First-principles data

Calculations on Co$_2$Fe$_3$O$_{24}$P$_6$Sn [P1] with r2SCAN+U yield a d$_{NN}$(P–O) of 1.51 angstrom, a d$_{NN}$(Fe–O) of 1.91 angstrom, a d$_{NN}$(Sn–O) of 1.98 angstrom and a d$_{NN}$(Co–O) of 2.08 angstrom.

Calculations on InN$_3$Ti$_3$ [Pmmm] with r2SCAN meta-GGA yield a density of 5.98 g/cm^3, a formation energy with respect to competing phases of 21 meV atom⁻¹, a crystal binding energy relative to isolated atoms of 6.05 eV atom⁻¹ and a density of states at the Fermi level of 0.42 per eV per atom.

Calculations on AlNiTh [P$\bar{6}$2m] with r2SCAN meta-GGA yield a net magnetization of 0.00 Bohr magnetons per atom.

Calculations on ordered BaTe$_{0.5}$S$_{0.5}$ [P6$_3$/mmc] with r2SCAN+rVV10 (remark: without LO-TO splitting) yield an ω$_{max}$(Γ) of 226 cm⁻¹.

With r2SCAN meta-GGA, we obtain for La$_2$Rh$_4$Zn$_3$ [Cmce] a DOS at the Fermi level of 0.39 per eV per atom.

Calculations on mobile electrons in ordered CuTe$_{0.5}$Se$_{1.5}$ [Cc] with r2SCAN+SOC (remark: The undoped crystal's own electrons and holes change the coefficient by 10 μV/K or more up to 10¹⁹ per cm³ at 600 K and up to 10²⁰ at 900 K, and the second set's often at heavier doping and lower temperature too. Those values hang on the gap, and on giving electrons and holes the same relaxation time. r2SCAN usually makes a gap too narrow. HSE06 gives these bands a gap of 0.97 eV) yield a maximum PF/τ at room temperature with a Seebeck coefficient of at least 100 μV/K in magnitude of 5.6 ×10¹⁰ W/(m K² s).

With r2SCAN meta-GGA, we obtain for IrMo [P4/mmm] a plasma energy of 7.57 eV, a root-mean-square Fermi velocity of 8.49 ×10⁵ m/s, a λ × ρ$_0$ of 7.57 ×10⁻¹⁶ Ω m², a smallest principal plasma frequency of 7.06 eV, a maximum plasma frequency of 7.81 eV and a ρλ along the most favorable axis of 7.03 ×10⁻¹⁶ Ω m².

With HSE06 hybrid DFT, we obtain for O$_9$SbV$_3$ [Cc] a calculated VBM–CBM gap of 3.00 eV.

Calculations on NaPbCuO4 [Imma] with r2SCAN meta-GGA yield a m$_e$*[100] of 1.4 m_e, a m$_e$* along b of 13 m_e and an electron effective mass m$_e$* along the c direction of 23 m_e.

Calculations on Cl on O's site in Sc2W3O12 [Pbcn] (site 8d at 0.17 0.36 0.2) with r2SCAN with HSE06 band edges yield an E(0/+) - E$_{VBM}$ of 4.12 eV, a donor ionization energy (0/+) of 1.62 eV and an acceptor ionization energy (-/0) of 5.17 eV.

With WC, we obtain for Y4AuCd [P4/mmm] (remark: doubtful: it includes the strain energy of another functional's geometry) a formation energy from the elements of -0.39 eV atom⁻¹.

With r2SCAN with HSE06 band edges, we obtain for C at the P position (C$_{\mathrm{P}}$) in BeMgP$_4$Sn$_2$ [I$\bar{4}$] (remark: further charges may be stable) an acceptor ionization energy (-/0) of 0.09 eV and an E$_{CBM}$ - E(-/0) of 1.79 eV.

With r2SCAN meta-GGA, we obtain for the (103) surface of CoGdSi [P4/nmm] (terminated by Gd0.5Si0.5 (out of CoGdSi), with 0.5 Co (out of CoGdSi), GdCo0.5Si (out of CoGdSi), Gd0.5CoSi0.5 (out of CoGdSi) and CoGdSi beneath) an azimuthally averaged tensile surface stress of 0.2 N/m.

Calculations on ordered HfSe$_{1.75}$Te$_{0.25}$ [P3m1] (-3% biaxial strain in the (0001) plane) with TASK yield a density of electronic states g(E) within roughly 0.4 eV on either side of the Fermi level of 0.134 states/eV per atom.

Calculations on the (001) surface of In$_3$MgRhY [Pmma] with r2SCAN meta-GGA (remark: on the Rh side of (001), C next to In and Y, H to Rh) yield an E$_{FS}$(CH$_4$ dissociation, adjacent fragments, r²SCAN) of 0.67 eV.

Calculations on MgMo2O7 [C2] with r2SCAN meta-GGA yield a G-modulus of 26 GPa and a Young modulus of 66 GPa.

Calculations on AgGa$_2$Y$_3$ [P$\bar{3}$m1] with r2SCAN meta-GGA yield a reflectivity (450 nm) of 55 %, a reflectivity (550 nm) of 53 %, a reflectivity (633 nm) of 54 % and a reflectivity (650 nm) of 54 %.

Calculations on C$_{12}$H$_{12}$Br$_2$N$_2$Zn [P$\bar{1}$] with r2SCAN+rVV10 yield a formation energy from the elements of -0.15 eV atom⁻¹.

Calculations on Au$_2$FeInO$_6$ [C2/c] with r2SCAN+U yield a mean Bader basin volume V$_{Bader}$ of Fe of 8.1 Å3, a mean Bader basin volume V$_{Bader}$ of Au of 16.2 Å3, a mean Bader basin volume V$_{Bader}$ of In of 12.1 Å3 and a mean Bader basin volume V$_{Bader}$ of O of 11.4 Å3.

With r2SCAN meta-GGA, we obtain for AuPdZr$_2$ [Pmc2$_1$] a net magnetization of 0.07 Bohr magnetons per atom.

With r2SCAN+U, we obtain for the (100) surface of CoF$_6$Sr$_2$ [P2$_1$/c] (F-terminated, with Sr, F and F beneath, from the bulk band edges) an E$_{vac}$ − E$_{CBM}$ of 1.53 eV.

With r2SCAN meta-GGA, we obtain for MgO$_6$SiTe [P$\bar{3}$1c] (at 600 K) a median group velocity of heat-carrying phonons along the direction of lowest thermal conductivity of 2.4 km s⁻¹ and a median phonon lifetime (heat-carrying modes, minimum-κ direction) of 7.1 ps.

With r2SCAN+rVV10, we obtain for Al$_2$NiSe$_4$ [R$\bar{3}$m] a net magnetization of 0.00 Bohr magnetons per atom.

Calculations on HfIn$_2$Pt$_9$ [P4/mmm] with r2SCAN meta-GGA yield a C11 of 311 GPa, a C12 of 183 GPa, a C13 of 186 GPa, a C33 of 306 GPa, a C44 of 96.2 GPa and a C66 of 99.8 GPa.